First-principles data

In4AlSb4As (Imm2); DFT-PBEsol; frequency of the lowest Γ-point optical mode (negative values denote imaginary frequencies) 33.10 cm-1
Ni3Cu4 (C2/m); MEAM (force field); frequency of the lowest Γ-point optical mode (negative values denote imaginary frequencies) 105.9 cm-1
Sn2ZnPb3Te6 (Amm2, No. 38), cell parameters taken from Pb3CdSn2Te6; DFT-r2SCAN; frequency of the lowest Γ-point optical mode (negative values denote imaginary frequencies) -100.3 cm-1
LaAlTe2 (Pm), -3.6% uniaxial strain along [001], other dimensions held; PET-OMat-S (machine-learned potential); frequency of the lowest Γ-point optical mode (negative values denote imaginary frequencies) 75.08 cm-1
Zn4CdSSe4 (I-4m2, No. 119); DFT-r2SCAN; frequency of the lowest Γ-point optical mode (negative values denote imaginary frequencies) 41.25 cm-1
Zn2Pt2Ba (I4/mmm, No. 139), at 3 gigapascals; DFT-r2SCAN; frequency of the lowest Γ-point optical mode (negative values denote imaginary frequencies) 62.83 cm-1
MgLaZn2Cd (I-4m2); PET-OMat-S (machine-learned potential); frequency of the lowest Γ-point optical mode (negative values denote imaginary frequencies) 82.97 cm-1
MoSSe (Cm, No. 8); HSE06+D3(BJ); frequency of the lowest Γ-point optical mode (negative values denote imaginary frequencies) 129.6 cm-1
VNbTa10 (C2/m, No. 12); DFT-PBEsol; frequency of the lowest Γ-point optical mode (negative values denote imaginary frequencies) 80.87 cm-1
CuCa (Cmcm, No. 63); BEEF-vdW; frequency of the lowest Γ-point optical mode (negative values denote imaginary frequencies) 107.6 cm-1
cubic Hf3N4 (I-43d), +3% uniaxial strain along [110]; DFT-PBEsol; frequency of the lowest Γ-point optical mode (negative values denote imaginary frequencies) 91.68 cm-1
YCaSe2 (P4/mmm, No. 123); MACE-MPA-0 (machine-learned potential); frequency of the lowest Γ-point optical mode (negative values denote imaginary frequencies) 79.43 cm-1